Calculated properties

At the r²SCAN level, tetragonal Y5Rh2Te [I4/mcm] shows a convex hull distance ΔE_hull of 36 meV atom⁻¹, a crystal binding energy relative to isolated atoms of 5.08 eV/atom, a N(EF) of 0.90 per eV per atom, a bare electronic specific heat coefficient γ of 16.96 mJ/(mol K²), a theoretical density of 6.36 g cm⁻³ and a ΔHf (incl. SOC) of -0.862 eV/atom.
According to r²SCAN, cubic MnCo10B3 [Fm-3m] has a convex hull distance ΔE_hull of 78 meV atom⁻¹, a crystal binding energy relative to isolated atoms of 5.02 eV/atom, a N(EF) of 0.88 per eV per atom, a bare electronic specific heat coefficient γ of 29.0 mJ/(mol K²) and a theoretical density of 8.06 g cm⁻³.